Q: What does PET-OMat-S (machine-learned potential) give for tetragonal YAu2Si2 (I4/mmm)?
A: The unit cell volume is 186.6 Å³ and the number of atoms in the cell is 10.

Q: What does r2SCAN+rVV10 give for hexagonal RbMgBr3 (P63/mmc)?
A: The unit cell volume (Z = 2) is 304.2 Å³ and the volume per atom is 30.42 Å³.

Q: What does DFT-r2SCAN give for orthorhombic Ga2In2BN5 (Imm2)?
A: The volume of the conventional unit cell is 232.4 Å³, the number of formula units Z is 2 and the volume per atom is 11.62 Å³.

Q: What does DFT-PBE give for cubic YScO3 (Pm-3m)?
A: The volume of the conventional unit cell (Z = 1) is 64.87 Å³ and the volume per atom is 12.97 Å³.

Q: What does DFT-PBE give for rutile IrO2?
A: The conventional cell volume (6 atoms) is 65.01 Å³.

Task: estimate the PET-OMAD-S (machine-learned potential) result for NbWO5 (Pmc21).
Answer: cell volume 230.7 Å³ and number of atoms in the cell 14

Task: estimate the MACE-MPA-0 (machine-learned potential) result for PbSe (P63/mmc).
Answer: unit cell volume 148.2 Å³ and number of atoms in the cell 4

Task: estimate the r2SCAN+rVV10 result for Bi3InS6 (P21/m).
Answer: cell volume V 499.2 Å³ and number of atoms in the cell 20